GGA-PBEsol predicts that Bi2InO4F (C2/m) has a lowest q = 0 optical phonon frequency ν_opt (minus sign if imaginary) of 56.15 cm^-1. r²SCAN predicts that BaSrTi2O6 (P4/mmm) has a distance between the nearest titanium and oxygen atoms of 1.93 Å, a distance between the nearest strontium and oxygen atoms of 2.75 Å and a distance between the nearest barium and oxygen atoms of 2.79 Å.